We ran r2SCAN+rVV10 on P4mm PbTiO3(210) on F-43m AlSb(110) and found that its shortest distance across is 1.76 Å.
We ran r2SCAN+U shifted to the HSE06 gap on VSe₂O₆ (P2₁/c) and found that its refractive index at long wavelengths is 1.99, its electronic permittivity is 3.97, its refractive index at 589 nm is 2.08, its birefringence at long wavelengths is 0.150, its birefringence at 589 nm is 0.181 and its onset of direct absorption at 1 per μm is 2.60 eV.
When the WMn₃O₆(11-20) surface (R-3) is calculated with r2SCAN+U (remark: may be polar), the surface energy is 1.2 J/m².
When Na₅CrP₂O₈F₂ (P-3) is calculated with r2SCAN+U, the magnetisation is 0.16 T.